Calculated properties

DFT-LDA gives Mg3Cd4 (space group C2/m) a volume of the conventional unit cell of 280.9 Å³ and a number of atoms in the cell of 14.

r2SCAN meta-GGA predicts that MgSc7In23TcS48 (space group R3) has a unit cell volume (hexagonal axes) of 5254 Å³ and a number of atoms in the cell of 240.

r2SCAN meta-GGA predicts that CsCl-type LaZn (space group Pm-3m) has a cell volume V of 52.83 Å³ and a number of formula units Z of 1.

r2SCAN meta-GGA gives Th3P4-type Ti3N4 (space group I-43d) a volume of the conventional unit cell of 255.9 Å³ and a number of formula units Z of 4.

rSCAN predicts that MgCdO2 (space group P4/mmm) has a unit-cell volume of 46.31 Å³ and a number of formula units Z of 1.

r2SCAN meta-GGA predicts that ZrTi6PtSi8 (space group Pm) has a volume of the conventional unit cell (Z = 1) of 242.4 Å³ and a volume per atom of 15.15 Å³.

HSE06 hybrid DFT predicts that YNbO4 (space group Cmc21) has a unit cell volume (24 atoms) of 314.4 Å³.

r2SCAN meta-GGA predicts that Rb2AgPS4 (space group P-1) has a volume of the conventional unit cell of 442.9 Å³ and a number of formula units Z of 2.

PET-OMat-S (machine-learned potential) gives CdSc2Te4 (space group I-4) a volume of the conventional unit cell (Z = 2) of 532.8 Å³.

DFT (PBEsol) predicts that Ag2BiAsSe4 (space group Imma) has a cell volume V (32 atoms) of 713.0 Å³.

r2SCAN meta-GGA predicts that Nb4PbGaC2 (space group P-6m2) has a volume of the unit cell of 123.8 Å³ and a number of atoms in the cell of 8.

r2SCAN meta-GGA predicts that CoBe7Al4 (space group R-3m) has a unit cell volume (hexagonal axes) of 369.0 Å³, a number of formula units Z of 3 and a volume per atom of 10.25 Å³.